Calculated properties

MgGeN2 in I-42d, electrons
functional: HSE06 + SOC
Seebeck coefficient at 300 K (doping 1e+18 per cm³): -318 μV/K
Seebeck coefficient at 300 K (doping 1e+19 per cm³): -140 μV/K
Seebeck coefficient at 300 K (doping 1e+20 per cm³): -37 μV/K